## Na4Ag3BaF12 (space group Im-3, #204)
r2SCAN results
average Bader volume of Na: 7.3 Å³
average Bader volume of Ag: 17.6 Å³
average Bader volume of Ba: 23.0 Å³
average Bader volume of F: 14.5 Å³

## Rh(111) in contact with La2SiO5(100)
r2SCAN+rVV10 with HSE06 band edges results
electron injection barrier: 3.11 eV

## α-NbPd3, biaxial ε∥ = +1.5%, (110) plane
r2SCAN results
computed band-gap energy: 0.0 eV

## ordered Pd3Se0.5S0.5 (space group Amm2, #38), 1/1 superlattice
r2SCAN+SOC results
density of states within about 0.4 eV of the Fermi energy: 0.511 states/eV per atom

## RbRhNp2S4 (space group Cmcm, #63)
r2SCAN results
site-resolved magnetic moment (Rh): -0.36 Bohr magnetons
site-resolved magnetic moment (Np): 3.41 Bohr magnetons

## Rb2Pb3Cl8 (space group C2/m, #12)
r2SCAN+rVV10 results
mh* (6° from c): 5.5 m0
hole effective mass along the b axis: 5.9 m0
mh at 6° to the (100) plane normal: 12 m0

## ZnMnAl4Se8 (space group P-4)
r2SCAN+rVV10 and HSE06 results
elastic modulus c16: 1.4 GPa

## CaRhAsO6 (space group P-31c, #163)
r2SCAN results
electric field gradient Vzz at Ca: -1.98 ×10²¹ V/m²
(Vxx − Vyy)/Vzz at the Ca site: 0.00
Ca NQCC (absolute value): 1.95 MHz
frequency of the uppermost Ca NQR line: 0.419 MHz
electric field gradient Vzz at Rh: -6.88 ×10²¹ V/m²
(Vxx − Vyy)/Vzz at the Rh site: 0.00

## C19H17NS (space group P-1, #2)
r2SCAN+rVV10 results
convex hull distance ΔE_hull: 174 meV/atom
cohesive energy (E_coh): 5.10 eV/atom
density: 1.36 g/cm3

## NaRhBi (space group P4/nmm, #129)
r2SCAN results
reflectivity at 450 nm: 38 %
reflectivity at 550 nm: 44 %
reflectivity at 633 nm: 45 %
reflectivity at 650 nm: 46 %

## MgBeZn2Se4 (space group C2)
HSE06 results
density: 4.496 g/cm3
mean nearest-neighbor separation: 2.347 Å

## La2Ru2Cu (space group C2/c, #15)
r2SCAN results
CIELAB lightness L*: 80
CIE 1976 a* coordinate: 0.00
CIELAB yellow-blue coordinate b*: -2
metric chroma C*ab: 2